hybrid DFT (HSE06) run on BaCdS2 (Pnma) finished: electronic permittivity = 5.32, refractive index = 2.31, birefringence = 0.009, reflectance below the gap = 0.156, electronic polarisability = 14.8 Å³ per formula unit
DFT (r2SCAN) run on BaMgNiGa2 (P4/mmm) finished: states at the Fermi level = 0.35 per eV per atom
DFT (LDA) run on PbRhF6 (R-3) (remark: doubtful: it includes the strain energy of another functional's geometry) finished: formation energy = -2.06 eV/atom
hybrid DFT (HSE06) run on HfSiO4 (I4_1/amd), N at the O position adjacent to Ti at the Hf position finished: transition level above valence band (+3/+2) = 1.18 eV, transition level below conduction band (+3/+2) = 6.06 eV, transition level above valence band (+2/+1) = 1.32 eV, transition level below conduction band (+2/+1) = 5.92 eV, transition level above valence band (+1/0) = 1.84 eV, transition level below conduction band (+1/0) = 5.40 eV
r2SCAN+U+rVV10 run on AgPb2MnCl8 (P2/m) finished: quadrupole coupling size (Mn) = 8.07 MHz, highest NQR line (Mn) = 2.21 MHz
hybrid DFT (HSE06) run on LiGdUF8 (I-4) finished: calculated least direct gap = 3.47 eV
DFT (r2SCAN) run on Ca2GaGeN (P2_1/m) finished: electron mass (along b) = 0.46 m_e, electron mass (at 4° from [101]) = 0.55 m_e, electron mass (at 8° from [10−1]) = 2.2 m_e
DFT (r2SCAN) run on SrAu2Cu (R-3m), (10-10) surface, 10.2 Å film finished: work function = 3.54 eV
DFT (r2SCAN) run on Rb5CuSb2 (R-3m) finished: volume = 40.0 Å³/atom
DFT (r2SCAN) run on Bi3GaSb2O11 (Pc) finished: electron mass (at 16° from a) = 2.3 m_e, electron mass (along b) = 2.5 m_e, electron mass (at 16° from the normal to the ab plane) = 4.7 m_e
G0W0@r2SCAN run on Ba4DyO(BO3)3 (Cm), atoms: as cut (remark: 4f levels left out) finished: calculated band gap by G0W0 = 6.37 eV
r2SCAN shifted to the HSE06 gap run on ErMoO4Cl (C2/m) finished: refractive index at long wavelengths = 1.96, electronic permittivity = 3.85, refractive index at 589 nm = 2.01, birefringence at long wavelengths = 0.121, birefringence at 589 nm = 0.133, Abbe number = 28
DD-PBE0 run on KTe (Pbam), -2.4% biaxial strain in the (001) plane, other dimensions held finished: calculated band gap = 1.66 eV
DFT (r2SCAN) run on Ca2Pd9As3 (C2/c) finished: mean Bader charge (Ca) = 1.42 e, mean Bader charge (Pd) = -0.29 e, mean Bader charge (As) = -0.07 e
DFT (r2SCAN) run on Ba2Pt4GaSn3 (P-4m2) finished: width of hyperbolic range = 0.00 eV, mean interband ε2 from 800 to 2500 nm = 38
DFT (r2SCAN) run on V2W2Mo3 (C2/m) finished: reflectance (450 nm) = 57 %, reflectance (550 nm) = 57 %, reflectance (633 nm) = 60 %, reflectance (650 nm) = 61 %
PBEsol + spin-orbit coupling run on La3Sn7 (Cmmm) finished: plasma energy (a) = 4.2 eV, plasma energy (b) = 3.0 eV, plasma energy (c) = 3.4 eV
DFT-PBEsol run on Ti5Sn4 (P6_3/mcm) finished: formation energy = -0.42 eV/atom
HSE06+D3(BJ) run on Al4Te4BrClI2 (P1) finished: volume = 32.8 Å³/atom
DFT (r2SCAN) run on Ti2Co3Ge (P6_3/mmc) finished: interband ε2 (0.5 eV) = 80, interband ε2 (0.75 eV) = 61, interband ε2 (1 eV) = 53, interband ε2 (1.25 eV) = 41, interband ε2 (1.5 eV) = 31, interband ε2 (2 eV) = 26
DFT (r2SCAN) run on Sr2Pd3ZnSi4 (P-4m2) finished: shear modulus = 43.8 GPa, Young's modulus = 114 GPa, Poisson ratio = 0.31, density = 6.02 g/cm³, hydrostatic bulk modulus = 97.8 GPa, universal anisotropy index = 0.47
r2SCAN+rVV10 run on defect chalcopyrite ZnAl2Te4 finished: nearest neighbours (Al–Te) = 2.63 Å, nearest neighbours (Zn–Te) = 2.65 Å
DFT (r2SCAN) run on CaYAsS (R3m) finished: shear modulus = 46.7 GPa, Young's modulus = 113 GPa, Poisson ratio = 0.21, density = 4.04 g/cm³, hydrostatic bulk modulus = 66.1 GPa, universal anisotropy index = 0.16
r2SCAN+rVV10 run on TiNbTe4 (P2/m) finished: mean interband ε2 from 800 to 2500 nm = 17
DFT (r2SCAN) run on La4MgIn12 (Im-3m) finished: states at the Fermi level per eV per atom of its element (La 5d) = 0.87, states at the Fermi level per eV per atom of its element (La 4f) = 0.15, states at the Fermi level per eV per atom of its element (In 5s) = 0.10, states at the Fermi level per eV per atom of its element (In 5p) = 0.41
r2SCAN with HSE06 band edges run on zinc-blende GaAs (F-43m), interstitial Mo, in the growth that favours it most finished: formation energy with Fermi level in mid gap = 3.80 eV
r2SCAN shifted to the HSE06 gap run on PuTa4O12 (I4/mmm) finished: refractive index at long wavelengths = 2.14, electronic permittivity = 4.59, refractive index at 589 nm = 2.22, birefringence at long wavelengths = 0.163, birefringence at 589 nm = 0.176, Abbe number = 20
r2SCAN+rVV10 shifted to the HSE06 gap run on CsNaRhCl6 (P312) finished: calculated onset above band gap = 0.17 eV, onset of direct absorption at 10 per μm = 1.56 eV, direct absorption at 589 nm = 3.3 per μm, efficiency of an ideal solar cell 0.5 μm thick by direct absorption = 24.2 %
r2SCAN+U run on ScV(PO4)2 (C2/m) finished: nearest neighbours (P–O) = 1.51 Å, nearest neighbours (V–O) = 1.93 Å, nearest neighbours (Sc–O) = 2.03 Å
r2SCAN+rVV10 run on KLi2SbTe4 (I-42m), (0 0 1) face (remark: may be polar) finished: surface energy = 0.40 J/m2
DFT (r2SCAN) run on Ag2BiTeO6 (R-3) finished: nearest neighbours (Te–O) = 1.94 Å, nearest neighbours (Ag–O) = 2.27 Å, nearest neighbours (Bi–O) = 2.29 Å
DFT (r2SCAN) run on Ba2PdZn3 (Fmmm) finished: states at the Fermi level per eV per atom of its element (Ba 5d) = 0.77, states at the Fermi level per eV per atom of its element (Pd 4d) = 0.11, states at the Fermi level per eV per atom of its element (Zn 3d) = 0.006